Within r2SCAN+U, ZnVSF5 (No. 2) is found to have a maximum integrated spin magnetization within an atomic sphere of 1.46 Bohr magnetons.
Within r2SCAN meta-GGA, EuZnAsF (P4/nmm) is found to have a maximum integrated spin magnetization within an atomic sphere of 6.72 Bohr magnetons.